| Compound | Space group | System | Functional | Remark | Result |
|---|---|---|---|---|---|
| TiV2Ir | P4_2/mmc, No. 131 | - | HSE06 hybrid DFT | doubtful: it includes the strain energy of another functional's geometry | formation energy from the elements -0.62 eV/atom |
| BaMgB2O5 | C2 | -0.5% biaxial strain in the (100) plane | PBEsol+D3(BJ) | - | theoretical minimum direct band gap 4.635 eV |
| SrLu2O4 | Fd-3m, No. 227 | T = 300 K | r2SCAN meta-GGA | - | phonon frequency below which 50% of the heat is carried for a grain size of 100 nm 62 cm^-1; phonon frequency below which 90% of the heat is carried for a grain size of 100 nm 174 cm^-1 |
| pyrite-type FeSe2 | - | S atom occupying a Se lattice site, under the most favorable growth conditions for the defect | r2SCAN with HSE06 band edges | - | formation energy at the VBM for charge state +1 -1.06 eV; formation energy at the VBM for charge state 0 0.14 eV |
| Sc8Ni2Ir | C2/m, No. 12 | - | r2SCAN meta-GGA | - | Drude plasma frequency 1.82 eV; r.m.s. Fermi speed 1.77 ×10⁵ m/s; product of electrical resistivity ρ and carrier mean free path λ 29.1 ×10⁻¹⁶ Ω m²; minimum unscreened plasma frequency 1.31 eV; max. plasma freq. 2.28 eV; figure of merit ρλ along the optimal transport axis 18.9 ×10⁻¹⁶ Ω m² |
| Sn3S4 | C2/m, No. 12 | - | r2SCAN + SOC | The undoped crystal's own electrons and holes change the coefficient by 10 μV/K or more up to 10¹⁸ per cm³ at 600 K and up to 10¹⁹ at 900 K, and the second set's often at heavier doping and lower temperature too. Those values, of which some even have their sign reversed, hang on the gap, and on giving electrons and holes the same relaxation time. r2SCAN usually makes a gap too narrow. HSE06 gives these bands a gap of 0.73 eV | relaxation-time-normalized electrical conductivity of the undoped crystal along its most conductive axis at 300 K 0.00041 ×10¹⁸ per Ω m s; relaxation-time-normalized electrical conductivity of the undoped crystal along its most conductive axis at 600 K 0.095 ×10¹⁸ per Ω m s; relaxation-time-normalized electrical conductivity of the undoped crystal along its most conductive axis at 900 K 0.71 ×10¹⁸ per Ω m s; second-highest principal conductivity over scattering time at 300 K without doping 0.00010 ×10¹⁸ per Ω m s; second-highest principal conductivity over scattering time at 600 K without doping 0.030 ×10¹⁸ per Ω m s; second-highest principal conductivity over scattering time at 900 K without doping 0.31 ×10¹⁸ per Ω m s |
| Ba2Sr6PdAu | Fm-3m, No. 225 | - | r2SCAN meta-GGA | - | Ba-5d N(E_F) per eV per Ba atom 1.10; Sr-4d N(E_F) per eV per Sr atom 0.51; Pd-4d N(E_F) per eV per Pd atom 0.045; Au-5d N(E_F) per eV per Au atom 0.023 |
| PtAu3 (100) | I4/mmm, No. 139 | 6.2-Å-thick slab | DFT (PBEsol) | - | surface energy 1.49 J/m² |
| Sc4IrPd2 | R-3m, No. 166 | - | r2SCAN meta-GGA | - | unscreened intraband plasma energy 3.43 eV; minimum Drude plasma frequency over polarization directions 3.23 eV; ħω of the lowest plasmon 11.60 eV; −ε_1/ε_2 at 633 nm 0.12; α_s (opaque sample) 45 %; luminous transmittance T_lum for a 10 nm thin film 35 % |
| AuInO2 | R-3m, No. 166 | - | HSE06 + SOC | - | Seebeck tensor component S_aa at 600 K without doping 16 uV/K; Seebeck tensor component S_aa at 900 K without doping 7 uV/K; Seebeck tensor component S_cc at 600 K without doping -685 uV/K; Seebeck tensor component S_cc at 900 K without doping -500 uV/K |
| Au5Ga3 | P4/mmm, No. 123 | - | r2SCAN-L | doubtful: it includes the strain energy of another functional's geometry | formation energy from the elements -0.06 eV/atom |
| VB(010)/Y6WO12(11-20) contact | - | - | r2SCAN+rVV10 with HSE06 band edges | this method failed a lab check: a barrier's change between two metals on one substrate | n-type SBH 0.24 eV; p-type SBH 4.18 eV |